[r2SCAN+rVV10] C32H20Cu2Mo4N4O17 [P-1, triclinic]: electron effective mass for density of states calculations = 8.9 m_0, effective conduction band density of states (300 K) = 6.6e+20 cm⁻³, energy offset of the next same-spin conduction band = 0.06 eV, absolute energy difference between the majority- and minority-spin conduction band edges = 0.55 eV, hole DOS mass m_dh = 11 m_0, effective density of states in the valence band at 300 K = 8.8e+20 cm⁻³
[r²SCAN] Ga2TiO5 [C2/c, monoclinic]: electron effective mass for density of states calculations = 3.6 m_0, effective conduction band density of states (300 K) = 1.7e+20 cm⁻³, spacing of the two lowest CBs = 0.51 eV, m_h = 2.1 m_0, hole DOS mass m_dh = 5.0 m_0, effective density of states in the valence band at 300 K = 2.8e+20 cm⁻³
[r2SCAN+U] Sr5La3Mn4W4O24 [P1, triclinic]: electron effective mass for density of states calculations = 1.1 m_0, effective conduction band density of states (300 K) = 2.9e+19 cm⁻³, energy offset of the next same-spin conduction band = 0.09 eV, absolute energy difference between the majority- and minority-spin conduction band edges = 0.24 eV, m_h = 7.9 m_0, hole DOS mass m_dh = 6.2 m_0
[r²SCAN] Rb2Cu2Si8O19 [P2_1/m, monoclinic]: electron effective mass for density of states calculations = 23 m_0, effective conduction band density of states (300 K) = 2.7e+21 cm⁻³, energy offset of the next same-spin conduction band = 0.00 eV, hole DOS mass m_dh = 24 m_0, effective density of states in the valence band at 300 K = 3e+21 cm⁻³, splitting between the top valence band and the next same-spin band = 0.00 eV
[r2SCAN+rVV10] TlTeS3 [C2/m, monoclinic]: electron effective mass for density of states calculations = 0.77 m_0, effective conduction band density of states (300 K) = 1.7e+19 cm⁻³, spacing of the two lowest CBs = 0.20 eV, m_h = 0.43 m_0, hole DOS mass m_dh = 0.52 m_0, effective density of states in the valence band at 300 K = 9.3e+18 cm⁻³
[r²SCAN] BaCa2F6 [C2/m, monoclinic]: electron effective mass for density of states calculations = 0.62 m_0, effective conduction band density of states (300 K) = 1.2e+19 cm⁻³, spacing of the two lowest CBs = 1.71 eV, m_h = 11 m_0, hole DOS mass m_dh = 12 m_0, effective density of states in the valence band at 300 K = 1e+21 cm⁻³
[r²SCAN] RbHP2O6 [C2/c]: electron effective mass for density of states calculations = 0.54 m_0, effective conduction band density of states (300 K) = 1e+19 cm⁻³, spacing of the two lowest CBs = 1.93 eV, m_h = 9.9 m_0, hole DOS mass m_dh = 14 m_0, effective density of states in the valence band at 300 K = 1.4e+21 cm⁻³
[r²SCAN] NaGaF4 [Pbcn, orthorhombic]: electron effective mass for density of states calculations = 0.58 m_0, effective conduction band density of states (300 K) = 1.1e+19 cm⁻³, spacing of the two lowest CBs = 0.78 eV, m_h = 5.5 m_0, hole DOS mass m_dh = 7.8 m_0, effective density of states in the valence band at 300 K = 5.4e+20 cm⁻³
[r²SCAN] α-silver metavanadate: electron effective mass for density of states calculations = 4.3 m_0, effective conduction band density of states (300 K) = 2.3e+20 cm⁻³, spacing of the two lowest CBs = 0.03 eV, m_h = 2.2 m_0, hole DOS mass m_dh = 2.3 m_0, effective density of states in the valence band at 300 K = 8.8e+19 cm⁻³
[r2SCAN+rVV10] C10H4O2S4 [P-1, triclinic]: electron effective mass for density of states calculations = 4.8 m_0, effective conduction band density of states (300 K) = 2.6e+20 cm⁻³, spacing of the two lowest CBs = 0.09 eV, m_h = 3.9 m_0, hole DOS mass m_dh = 4.1 m_0, effective density of states in the valence band at 300 K = 2.1e+20 cm⁻³
[r2SCAN+rVV10] Cs4Bi2O5 [Cm, monoclinic]: electron effective mass for density of states calculations = 3.4 m_0, effective conduction band density of states (300 K) = 1.6e+20 cm⁻³, spacing of the two lowest CBs = 0.31 eV, m_h = 7.8 m_0, hole DOS mass m_dh = 12 m_0, effective density of states in the valence band at 300 K = 1e+21 cm⁻³
[r2SCAN+rVV10] K8H3Cl4F [R-3m, rhombohedral]: electron effective mass for density of states calculations = 0.61 m_0, effective conduction band density of states (300 K) = 1.2e+19 cm⁻³, spacing of the two lowest CBs = 0.19 eV, m_h = 23 m_0, hole DOS mass m_dh = 18 m_0, effective density of states in the valence band at 300 K = 2e+21 cm⁻³
[r²SCAN] Hf2ON2 [P1, triclinic]: electron effective mass for density of states calculations = 0.71 m_0, effective conduction band density of states (300 K) = 1.5e+19 cm⁻³, spacing of the two lowest CBs = 0.52 eV, m_h = 2.0 m_0, hole DOS mass m_dh = 3.6 m_0, effective density of states in the valence band at 300 K = 1.7e+20 cm⁻³
[r²SCAN] Bi3(Se2O5)(SeO3)3F [P2_1, monoclinic]: electron effective mass for density of states calculations = 2.4 m_0, effective conduction band density of states (300 K) = 9.6e+19 cm⁻³, spacing of the two lowest CBs = 0.07 eV, m_h = 7.6 m_0, hole DOS mass m_dh = 9.1 m_0, effective density of states in the valence band at 300 K = 6.9e+20 cm⁻³
[r2SCAN+rVV10] C22H32N12O10Zn [P-1, triclinic]: electron effective mass for density of states calculations = 18 m_0, effective conduction band density of states (300 K) = 1.9e+21 cm⁻³, spacing of the two lowest CBs = 0.56 eV, m_h = 10 m_0, hole DOS mass m_dh = 6.8 m_0, effective density of states in the valence band at 300 K = 4.5e+20 cm⁻³
[r2SCAN+rVV10] C20H32Cl2CuN4O12 [P-1]: electron effective mass for density of states calculations = 12 m_0, effective conduction band density of states (300 K) = 1e+21 cm⁻³, energy offset of the next same-spin conduction band = 0.36 eV, absolute energy difference between the majority- and minority-spin conduction band edges = 0.36 eV, m_h = 22 m_0, hole DOS mass m_dh = 7.5 m_0